DFT results

formula; symmetry; method; bulk modulus B [GPa]
Nd3Si2S8Br; C2/c; DFT-r2SCAN; 52
ScNi6P4; P-6m2; DFT-PBEsol; 200
ordered NiGe0.125Si0.875; P-1; DFT-r2SCAN; 176
C-type Pr2O3; -; DFT-r2SCAN; 128
VCo6Ga; P4/mmm; DFT-r2SCAN; 145
AgPt2Hf; Pmmn; DFT-r2SCAN; 198
Y3Sc5; Pmm2; DFT-r2SCAN; 48
Ti10CoAs5; I422; DFT-r2SCAN; 148
WMn2Si; Fm-3m; DFT-r2SCAN; 300
CeAsSb; P4/nmm; DFT-PBEsol; 79
CuY2CsTeSe3; Cmcm; r2SCAN+rVV10; 47
InPdZr; P63/mmc; DFT-HSE06; 125
Cu2YGe2; I4/mmm; DFT-r2SCAN; 111
Y3As2Bi; P-3m1; PET-OMat-S (machine-learned potential); 65
Ni3Y2Ge2; C2/m; DFT-r2SCAN; 117
IrKSe2; R3m; DFT-PBEsol; 62
PbPd4As3; Imm2; DFT-r2SCAN; 118
Cr3AlMn2Se8; R-3m; r2SCAN+rVV10; 77
Ir2YP; I41/amd; DFT-r2SCAN; 199
AlPt7Sr2P3; I-4m2; DFT-r2SCAN; 157
Hg2Cd4Se2Te3S; C2; SevenNet-0+D3(BJ) (machine-learned potential); 44
CoV; Pm-3m; DFT-r2SCAN; 210
IrP3O9; Cc; DFT-r2SCAN; 72
CoSm2Ge2; C2/m; DFT-r2SCAN; 83
BiSc2As; R-3m; DFT-PBEsol; 78
AgRh2Sc4; R-3m; DFT-r2SCAN; 105
Cr3Ca8N8; C2/m; DFT-r2SCAN; 81
Sn2Ga3RhLa3; P-62m; DFT-r2SCAN; 63
Au4PtCa5; P4/mmm; DFT-r2SCAN; 59
Pd4W; R-3m; DFT-r2SCAN; 209
inverse perovskite InTi3C; -; DFT-r2SCAN; 157
Ga2BaTe4; P4/nbm; r2SCAN+rVV10; 26